P-type conduction in Cd$_2$(SO$_4$)(OH)$_2$ in C2/c was studied in HSE06 + spin-orbit coupling, where its Seebeck coefficient S at T = 900 K and doping concentration 1e+18 cm⁻³ equals 773 μV/K, its Seebeck coefficient S at T = 900 K and doping concentration 1e+19 cm⁻³ equals 574 μV/K, its Seebeck coefficient S at T = 900 K and doping concentration 1e+20 cm⁻³ equals 377 μV/K and its Seebeck coefficient S at T = 900 K and doping concentration 1e+21 cm⁻³ equals 187 μV/K.
Within HSE06 + spin-orbit coupling, p-type conduction in NH$_4$LiBeF$_4$ in Pna2$_1$ (remark: The holes are so heavy that they may hop rather than move in bands, which the calculation assumes) is found to have a Seebeck coefficient S at T = 900 K and doping concentration 1e+18 cm⁻³ of 866 μV/K, a Seebeck coefficient S at T = 900 K and doping concentration 1e+19 cm⁻³ of 668 μV/K, a Seebeck coefficient S at T = 900 K and doping concentration 1e+20 cm⁻³ of 470 μV/K and a Seebeck coefficient S at T = 900 K and doping concentration 1e+21 cm⁻³ of 270 μV/K.
Holes in Sr3PN in Pm-3m was studied in r2SCAN + spin-orbit coupling (remark: The undoped crystal's own electrons and holes change the coefficient by 10 μV/K or more up to 10¹⁸ per cm³ at 900 K, and the second set's often at heavier doping and lower temperature too. Those values hang on the gap, and on giving electrons and holes the same relaxation time. r2SCAN usually makes a gap too narrow. HSE06 gives these bands a gap of 1.29 eV), where its Seebeck coefficient S at T = 900 K and doping concentration 1e+18 cm⁻³ equals 272 μV/K, its Seebeck coefficient S at T = 900 K and doping concentration 1e+19 cm⁻³ equals 461 μV/K, its Seebeck coefficient S at T = 900 K and doping concentration 1e+20 cm⁻³ equals 279 μV/K and its Seebeck coefficient S at T = 900 K and doping concentration 1e+21 cm⁻³ equals 131 μV/K.
P-type conduction in monoclinic Ag$_2$CO$_3$ was studied in r2SCAN + spin-orbit coupling (remark: The undoped crystal's own electrons and holes change the coefficient by 10 μV/K or more up to 10¹⁸ per cm³ at 600 K and up to 10¹⁹ at 900 K, and the second set's often at heavier doping and lower temperature too. Those values hang on the gap, and on giving electrons and holes the same relaxation time. r2SCAN usually makes a gap too narrow. HSE06 gives these bands a gap of 1.87 eV), where its Seebeck coefficient S at T = 900 K and doping concentration 1e+18 cm⁻³ equals 76 μV/K, its Seebeck coefficient S at T = 900 K and doping concentration 1e+19 cm⁻³ equals 513 μV/K, its Seebeck coefficient S at T = 900 K and doping concentration 1e+20 cm⁻³ equals 362 μV/K and its Seebeck coefficient S at T = 900 K and doping concentration 1e+21 cm⁻³ equals 168 μV/K.
Within HSE06 + spin-orbit coupling, electrons in Li2IrGa in F-43m is found to have a Seebeck coefficient S at T = 900 K and doping concentration 1e+18 cm⁻³ of -10 μV/K, a Seebeck coefficient S at T = 900 K and doping concentration 1e+19 cm⁻³ of -10 μV/K, a Seebeck coefficient S at T = 900 K and doping concentration 1e+20 cm⁻³ of -10 μV/K and a Seebeck coefficient S at T = 900 K and doping concentration 1e+21 cm⁻³ of -9 μV/K.
Within r2SCAN + spin-orbit coupling, mobile electrons in Mg$_2$Al$_2$Te$_2$Se$_3$ in P$\bar{3}$m1 is found to have a Seebeck coefficient S at T = 900 K and doping concentration 1e+18 cm⁻³ of -652 μV/K, a Seebeck coefficient S at T = 900 K and doping concentration 1e+19 cm⁻³ of -454 μV/K, a Seebeck coefficient S at T = 900 K and doping concentration 1e+20 cm⁻³ of -260 μV/K and a Seebeck coefficient S at T = 900 K and doping concentration 1e+21 cm⁻³ of -99 μV/K.
Within r2SCAN + spin-orbit coupling, mobile electrons in PdSiSe$_3$ in C2/m (remark: The undoped crystal's own electrons and holes change the coefficient by 10 μV/K or more up to 10¹⁸ per cm³ at 900 K, and the second set's often at heavier doping and lower temperature too. Those values hang on the gap, and on giving electrons and holes the same relaxation time. r2SCAN usually makes a gap too narrow) is found to have a Seebeck coefficient S at T = 900 K and doping concentration 1e+18 cm⁻³ of -630 μV/K, a Seebeck coefficient S at T = 900 K and doping concentration 1e+19 cm⁻³ of -456 μV/K, a Seebeck coefficient S at T = 900 K and doping concentration 1e+20 cm⁻³ of -267 μV/K and a Seebeck coefficient S at T = 900 K and doping concentration 1e+21 cm⁻³ of -117 μV/K.
Within r2SCAN + spin-orbit coupling, p-type conduction in wurtz-kesterite Li$_2$ZnSnSe$_4$ is found to have a Seebeck coefficient S at T = 900 K and doping concentration 1e+18 cm⁻³ of 690 μV/K, a Seebeck coefficient S at T = 900 K and doping concentration 1e+19 cm⁻³ of 492 μV/K, a Seebeck coefficient S at T = 900 K and doping concentration 1e+20 cm⁻³ of 298 μV/K and a Seebeck coefficient S at T = 900 K and doping concentration 1e+21 cm⁻³ of 120 μV/K.
Mobile electrons in ordered In$_{1.5}$Ga$_{0.5}$F$_3$ in Fmmm was studied in r2SCAN + spin-orbit coupling, where its Seebeck coefficient S at T = 900 K and doping concentration 1e+18 cm⁻³ equals -683 μV/K, its Seebeck coefficient S at T = 900 K and doping concentration 1e+19 cm⁻³ equals -488 μV/K, its Seebeck coefficient S at T = 900 K and doping concentration 1e+20 cm⁻³ equals -293 μV/K and its Seebeck coefficient S at T = 900 K and doping concentration 1e+21 cm⁻³ equals -112 μV/K.
P-type conduction in KSb$_4$F$_{13}$ in I4/m was studied in r2SCAN + spin-orbit coupling (remark: The holes are so heavy that they may hop rather than move in bands, which the calculation assumes), where its Seebeck coefficient S at T = 900 K and doping concentration 1e+18 cm⁻³ equals 831 μV/K, its Seebeck coefficient S at T = 900 K and doping concentration 1e+19 cm⁻³ equals 633 μV/K, its Seebeck coefficient S at T = 900 K and doping concentration 1e+20 cm⁻³ equals 435 μV/K and its Seebeck coefficient S at T = 900 K and doping concentration 1e+21 cm⁻³ equals 238 μV/K.
P-type conduction in CaAl$_2$Ge$_2$O$_8$ in P$\bar{3}$ was studied in r2SCAN + spin-orbit coupling (remark: The holes are so heavy that they may hop rather than move in bands, which the calculation assumes), where its Seebeck coefficient S at T = 900 K and doping concentration 1e+18 cm⁻³ equals 866 μV/K, its Seebeck coefficient S at T = 900 K and doping concentration 1e+19 cm⁻³ equals 668 μV/K, its Seebeck coefficient S at T = 900 K and doping concentration 1e+20 cm⁻³ equals 469 μV/K and its Seebeck coefficient S at T = 900 K and doping concentration 1e+21 cm⁻³ equals 272 μV/K.
Within HSE06 + spin-orbit coupling, p-type conduction in Ba$_3$Co(CN)$_3$ in P6$_3$/m is found to have a Seebeck coefficient S at T = 900 K and doping concentration 1e+18 cm⁻³ of 660 μV/K, a Seebeck coefficient S at T = 900 K and doping concentration 1e+19 cm⁻³ of 557 μV/K, a Seebeck coefficient S at T = 900 K and doping concentration 1e+20 cm⁻³ of 360 μV/K and a Seebeck coefficient S at T = 900 K and doping concentration 1e+21 cm⁻³ of 157 μV/K.